{"formula": "Y3AuGe3", "sg": "#12", "xc": "r2SCAN meta-GGA", "formation energy per atom [eV per atom]": -0.92}